DFT results

formula & space group & case & method & remark & net magnetic moment μ [μ_B/atom] \\
\hline
IrSr & P6$_3$/mmc & - & r2SCAN+rVV10 & - & 0.00 \\
Sn$_3$Cu$_4$Mg$_4$Ge & P$\bar{4}$3m & - & DFT-r2SCAN & - & 0.00 \\
V$_6$O$_5$F$_{19}$ & Cm & - & r2SCAN+U+rVV10 & - & 0.00 \\
GaZn$_5$Mn$_2$ & Pbam & - & DFT-r2SCAN & - & 0.00 \\
ZnAuFe & P4/nmm & - & DFT-r2SCAN & - & 0.00 \\
Zn$_2$GeSiSb$_4$ & I$\bar{4}$ & - & DFT-HSE06 & - & 0.00 \\
Al$_5$CrY & P4/mmm & - & DFT-r2SCAN & - & 0.41 \\
Ag$_5$SbS$_4$ & Cc & - & HSEsol & - & 0.00 \\
covellite CuS & - & - & OFR2 & - & 0.00 \\
AlCoRuMo & Pmmm & - & DFT-PBEsol & - & 0.40 \\
BiNb$_5$ & P4$_2$/mmc & - & DFT-r2SCAN & - & 0.00 \\
Zr3VS8 & R-3m & sheet, 1 layer & HSE06+D3(BJ) & - & 0.08 \\
Ca2Co3As4 & P-4m2 & - & DFT-r2SCAN & - & 0.28 \\
NbCu$_2$AgSe$_4$ & P$\bar{4}$2m & - & DFT-r2SCAN & - & 0.00 \\
CuPd$_5$Co$_2$ & I4/mmm & - & GAM & - & 0.70 \\
Fe2InB2 & Cmmm & on the lattice of Fe2AlB2 & rMS-RPBEl & - & 0.55 \\
PuCaLi$_2$S$_4$ & I$\bar{4}$m2 & - & DFT-r2SCAN & - & 0.00 \\
U$_3$CeK$_3$Te$_8$ & R$\bar{3}$m & - & r2SCAN+rVV10 & - & 0.60 \\
GeTaO4 & Pnna & - & DFT-r2SCAN & - & 0.00 \\
CsTbSe4 & P4/nbm & - & DFT-r2SCAN & 4f moments left out & 0.00 \\
BiO2 & C2/c & - & r2SCANh & - & 0.00 \\
Fe$_2$ZnCsCl$_8$ & C2/m & - & r2SCAN+U+rVV10 & - & 0.75 \\
InCo$_3$Mn$_2$ & P$\bar{3}$m1 & - & DFT-PBEsol & - & 1.35 \\
CoMgTeO$_6$ & P$\bar{3}$1c & - & r2SCAN+U & - & 0.00 \\
PuCuSrSe$_4$ & P2$_1$/m & - & DFT-r2SCAN & - & 0.63 \\
YBCO-124 (Ba2YCu4O8) & - & - & DFT-r2SCAN & - & 0.00 \\
MnCu5As & P4/mmm & at 20 GPa & DFT (LDA) & - & 0.53 \\
InAl$_2$Fe$_3$Co$_6$ & Immm & -1.5% uniaxial strain parallel to [100] & DFT-r2SCAN & - & 1.28 \\
CoY$_6$Br$_{10}$ & P$\bar{1}$ & - & r2SCAN+rVV10 & - & 0.00 \\
BaZnSi3P4 & P21/m & - & vdW-DF-cx & - & 0.00 \\
Co$_6$TiSi$_5$ & Cmmm & at p = 1.5 GPa & DFT-HSE06 & - & 0.50 \\
Co$_2$Pu & Fd$\bar{3}$m & - & DFT (LDA) & doubtful & 1.14 \\